DFT results

crystal & space group & functional & result \\
\hline
Fe2CoPd & Amm2, #38 & GGA-PBE & cell volume V (24 atoms) 305.4 Å³; volume per atom 12.73 Å³ \\
MgZnO2 & P3m1, #156 & AM05 & cell volume V 48.14 Å³; number of formula units Z 1; volume per atom 12.03 Å³ \\
NbWSe4 & Cmmm & GGA-PBE & cell volume V (Z = 2) 271.8 Å³ \\
V5Si3O & P63/mcm, #193 & GGA-PBE & cell volume V (Z = 2) 216.4 Å³ \\
In2GaSb3 & I-4m2, #119 & GGA-PBE & cell volume V (Z = 2) 411.7 Å³ \\
TiNiAl & P63/mmc, #194 & PET-OMat-S (machine-learned potential) & cell volume V 83.23 Å³; number of atoms in the cell 6 \\
Ag2ScTe3 & P21/m, #11 & r²SCAN+rVV10 & cell volume V (12 atoms) 335.3 Å³ \\
TlHf2ZrS6 & P-62m & r²SCAN & cell volume V (20 atoms) 505.6 Å³ \\
ε-TiH2 & I4/mmm & GGA-PBEsol & cell volume V 41.74 Å³; number of formula units Z 2 \\
TiNiSi4 & F222, #22 & MACE-MPA-0 (machine-learned potential) & cell volume V (Z = 4) 311.6 Å³ \\
ZrTaTe & P4/nmm, #129 & r²SCAN+rVV10 & cell volume V 139.2 Å³; number of formula units Z 2 \\
CoPtNi2Si4 & P21/m, #11 & GGA-PBE & cell volume V (16 atoms) 207.2 Å³ \\
MgEu4Pt & F-43m, #216 & PBE+U & cell volume V (Z = 16) 3329 Å³ \\
Pt3PdIn2 & P4/mmm & LDA & cell volume V (6 atoms) 97.06 Å³ \\
Cs2TiI6 & Fm-3m, #225 & rev-vdW-DF2 & cell volume V (36 atoms) 1481 Å³ \\
ordered K0.5Na0.5InBr2 & P2/m, #10 & PET-OMAD-S (machine-learned potential) & cell volume V 262.4 Å³; number of atoms in the cell 8 \\